First-principles data

DFT (PBE) gives rhombohedral Ga7P4As3 (R3m) a unit cell volume (hexagonal axes) of 925.8 Å³ and a number of formula units Z of 3.
DFT (PBEsol) predicts that hexagonal SrTl2 intermetallic (P63/mmc) has a unit-cell volume of 183.0 Å³ and a number of formula units Z of 2.
rev-vdW-DF2 predicts that tetragonal Sn2CGe (P-4m2) (remark: doubtful) has a conventional cell volume of 89.70 Å³ and a number of formula units Z of 1.
r²SCAN+rVV10 predicts that MnRh2Lu (Fm-3m) has a unit cell volume of 256.6 Å³ and a number of atoms in the cell of 16.
r2SCAN meta-GGA predicts that monoclinic barium molybdenum arsenide Ba3Mo2As4 (Cm) has a unit-cell volume of 3176 Å³ and a number of atoms in the cell of 108.
r²SCAN+rVV10 gives RbLi2I3 (Pmn21) a cell volume (Z = 2) of 457.8 Å³.
r2SCAN meta-GGA predicts that Rb2NaZrOF5 (I4mm) has a volume of the conventional unit cell (Z = 2) of 328.2 Å³.
PET-OMAD-S (machine-learned potential) gives rock-salt TiC (Fm-3m) a volume of the conventional unit cell (8 atoms) of 79.12 Å³.
vdW-DF-cx gives Mo6CuAl (Pm-3) a unit cell volume (8 atoms) of 118.6 Å³.
r2SCAN meta-GGA predicts that tetragonal hafnium scandium nitride HfScN2 (P4/mmm) has a volume of the unit cell (Z = 1) of 45.66 Å³ and a volume per atom of 11.41 Å³.
PET-MAD-S 1.6 (machine-learned potential) gives rhombohedral Sn8S3Se4Te (R3m) a cell volume (hexagonal axes) of 1322 Å³ and a number of atoms in the cell of 48.
DFT (PBEsol) predicts that orthorhombic Ti2Au2AlIn intermetallic (Amm2) has a conventional cell volume of 204.4 Å³ and a number of formula units Z of 2.
Stillinger-Weber (force field) predicts that rhombohedral Cd3Zn2Se4Te (R3m) has a cell volume V (hexagonal axes) of 799.4 Å³ and a number of formula units Z of 3.
r2SCAN meta-GGA predicts that trigonal thallium silver lead fluoride TlAgPb2F6 (P3m1) has a cell volume V of 176.9 Å³ and a number of atoms in the cell of 10.
r²SCAN+U+rVV10 predicts that monoclinic calcium lead vanadium chloride Ca2PbVCl8 (P2/m) has a unit cell volume of 319.2 Å³ and a number of atoms in the cell of 12.
r2SCAN meta-GGA gives cubic YCoZn4 intermetallic (F-43m) a unit cell volume (Z = 4) of 364.9 Å³.
DFT (PBE) gives bixbyite In2O3 a unit cell volume of 1092 Å³, a number of atoms in the cell of 80 and a volume per atom of 13.65 Å³.
r²SCAN+rVV10 gives tetragonal InOCl (P4/nmm) a cell volume V (6 atoms) of 92.76 Å³.
PBEsol0 gives rhombohedral sodium silver chloride Na4AgCl5 (R-3m) a volume of the unit cell (hexagonal axes, 30 atoms) of 644.2 Å³.
PET-MAD-S 1.6+D3(BJ) (machine-learned potential) predicts that monoclinic As2Se3 (C2/m) has a volume of the unit cell (Z = 4) of 485.8 Å³.
DFT (PBEsol) predicts that tetragonal strontium titanium lead oxide Sr2TiPbO6 (P4/mmm) has a conventional cell volume of 134.9 Å³, a number of formula units Z of 1 and a volume per atom of 13.49 Å³.
DFT (PBEsol) predicts that orthorhombic PdPtGeSi (Pmn21) has a conventional cell volume of 122.8 Å³ and a number of atoms in the cell of 8.
DFT (PBEsol) gives rock-salt InSe a unit cell volume of 195.5 Å³ and a number of formula units Z of 4.
DFT (PBE) gives trigonal EuIn2 intermetallic (P-3m1) a cell volume of 427.8 Å³ and a number of formula units Z of 5.
r2SCAN meta-GGA gives tetragonal niobium vanadium oxide Nb2VO3 (P4/mmm) a volume of the conventional unit cell (Z = 2) of 141.8 Å³.
r2SCAN meta-GGA predicts that Bi2GeO5 (Cmc21) has a cell volume of 469.1 Å³ and a number of formula units Z of 4.
MACE-MPA-0 (machine-learned potential) gives cubic Nb6CdIn intermetallic (Pm-3) a volume of the unit cell of 150.0 Å³ and a number of atoms in the cell of 8.
GFN1-xTB (tight binding) gives zinc-blende Si0.5Ge0.5 (F-43m) a volume of the unit cell of 185.1 Å³ and a number of atoms in the cell of 8.
r²SCAN+rVV10 predicts that In3AlN4 (Cm) has a volume of the unit cell of 225.1 Å³ and a number of formula units Z of 2.
DFT (PBEsol) gives tetragonal Rh2CoIn intermetallic (I4/mmm) a cell volume V of 114.4 Å³ and a number of atoms in the cell of 8.
r²SCAN+rVV10 gives rhombohedral calcium magnesium sulfide CaMgS2 (R-3m) a unit cell volume (hexagonal axes, 12 atoms) of 240.7 Å³.
r2SCAN meta-GGA gives orthorhombic V5Tl intermetallic (Cmmm) a unit-cell volume (Z = 2) of 175.8 Å³.